Crystal & Symmetry & Case & Theory & Remark & Result \\
\hline
Cu2PtSi & No. 44 & - & r2SCAN meta-GGA & - & reflectance (450 nm) 49 %; reflectance (550 nm) 56 %; reflectance (633 nm) 61 %; reflectance (650 nm) 61 % \\
VAu4 & I4/m & - & r2SCAN meta-GGA & - & density 16.38 g/cm³; energy above competing phases 17 meV/atom; cohesive energy 3.76 eV/atom; states at Fermi level 0.37 per eV per atom \\
BaAs3 & No. 12 & +1.6% biaxial strain in the (001) plane & DFT (PBEsol) & - & density of states within about 0.2 eV of the Fermi level 0.107 states/eV per atom; energy relative to the unstrained cell 2.989 meV/atom; mean in-plane stress, positive in tension 1.129 GPa \\
ordered PtGe0.75Si0.25 & No. 6 & - & r2SCAN meta-GGA & - & elastic constant (C44) 78.9 GPa; elastic constant (C55) 88.0 GPa; elastic constant (C66) 53.3 GPa; elastic constant (C15) 2.7 GPa; elastic constant (C25) 2.1 GPa; elastic constant (C35) -6.1 GPa \\
cubic PbSe(111)/monoclinic Ag2ZnSiS4(010) stack & - & - & r²SCAN+rVV10 & - & work of separation 0.26 J/m²; shortest distance across 3.11 Å; interface dipole -0.26 eV \\
TiVFe4 & No. 216 & - & r2SCAN meta-GGA & - & electrons per atom (filled shells, Ti 3d) 2.9; band centre from the Fermi level (filled shells, Ti 3d) -2.12 eV; electrons per atom (filled shells, V 3d) 3.8; band centre from the Fermi level (filled shells, V 3d) -2.18 eV; electrons per atom (filled shells, Fe 3d) 6.8; band centre from the Fermi level (filled shells, Fe 3d) -2.70 eV \\
SrTi3Bi4 & Fmmm & - & r²SCAN+rVV10 & - & field gradient Vzz (Sr) -0.43 ×10²¹ V/m²; field gradient's asymmetry (Sr) 0.89; quadrupole coupling size (Sr) 3.18 MHz; highest NQR line (Sr) 0.494 MHz \\
ScZrTi2P2 & No. 107 & - & MACE-MPA-0 (machine-learned potential) & - & lowest optical phonon at the zone centre (negative if imaginary) 143.8 cm⁻¹ \\
Sc3CuAu2In3 & No. 189 & - & r2SCAN meta-GGA & - & width of hyperbolic range 0.35 eV; mean interband ε2 from 800 to 2500 nm 34 \\
NaTl2MnCl6 & No. 87 & - & HSE06 hybrid DFT & - & theoretical gap between filled and empty levels 1.878 eV; largest spin moment on one atom 3.829 μB \\
KCo3Fe(PO4)3 & No. 58 & - & r²SCAN+U & - & mean Bader basin volume (K) 19.9 Å³; mean Bader basin volume (Co) 10.0 Å³; mean Bader basin volume (Fe) 10.0 Å³; mean Bader basin volume (P) 2.8 Å³; mean Bader basin volume (O) 14.6 Å³ \\
ternary skutterudite Ge3Ir2S3 & - & iridium monovacancy, site 18f at 0.0 0.5 0.75, in the growth that favours it most & r²SCAN with HSE06 band edges & further charges may be stable & formation energy with Fermi level at valence band top (charge 0) 2.61 eV; formation energy with Fermi level at valence band top (charge -1) 2.88 eV; formation energy with Fermi level at valence band top (charge -2) 3.73 eV; formation energy with Fermi level at valence band top (charge -3) 4.67 eV \\
CoCrO4·H2O & No. 15 & - & r²SCAN+U & - & electron density of states mass 3.6 m_e; effective density of conduction states at 300 K 1.7e+20 per cm³; distance to the next conduction band of its spin 0.15 eV; hole mass 3.6 m_e; hole density of states mass 4.8 m_e; effective density of valence states at 300 K 2.6e+20 per cm³ \\
NbWPtCu & Pmm2 & - & HSE06 hybrid DFT & - & density of states within about 0.2 eV of the Fermi level 0.517 states/eV per atom; mean Fermi velocity 5.046 10⁵ m/s \\
La(H2PO2)3(001) surface & No. 2 & terminated by H2P over O & r2SCAN meta-GGA & - & tensile surface stress averaged over directions 0.2 N/m \\
Ga3O3(AsO4) & R3m & - & r2SCAN meta-GGA & - & electron Frohlich coupling 1.49; electron polaron binding 101 meV; electron polaron mass 0.40 m_e; hole Frohlich coupling 6.15; mean longitudinal polar phonon 67 meV \\
Cs2Np2S5 & Cmce & - & r²SCAN+rVV10 & - & magnetisation 0.28 T \\
Sr3ZnPtO6 & R-3c & electrons & r²SCAN + spin-orbit coupling & The electrons are so heavy that they may hop rather than move in bands, which the calculation assumes & Seebeck coefficient at 300 K (doping 1e+18 per cm³) -819 μV/K; Seebeck coefficient at 300 K (doping 1e+19 per cm³) -621 μV/K; Seebeck coefficient at 300 K (doping 1e+20 per cm³) -423 μV/K; Seebeck coefficient at 300 K (doping 1e+21 per cm³) -228 μV/K \\
PaIrAl5 & No. 123 & - & r2SCAN meta-GGA & - & plasma frequency 3.90 eV; rms Fermi velocity 3.97 ×10⁵ m/s; resistivity times mean free path 14.0 ×10⁻¹⁶ Ω m²; lowest plasma frequency 2.05 eV; highest plasma frequency 4.55 eV; resistivity times mean free path along best axis 10.7 ×10⁻¹⁶ Ω m² \\
ScFe4B4 & No. 11 & - & r2SCAN meta-GGA & - & energy of formation -0.30 eV per atom \\
TlSi9 & No. 166 & - & r²SCAN+rVV10 & - & shear modulus 50 GPa; Young's modulus 125 GPa \\
NbRh5Zn2 & No. 139 & - & r2SCAN meta-GGA & - & bulk modulus 227 GPa \\
TaNi6Zn5 & No. 65 & - & r2SCAN meta-GGA & - & states at the Fermi level 0.39 per eV per atom \\
CuMgPtO4 & No. 74 & - & r²SCAN+U & - & energy above hull 58 meV/atom; density 7.43 g/cm³; formation energy with spin-orbit coupling -1.400 eV/atom \\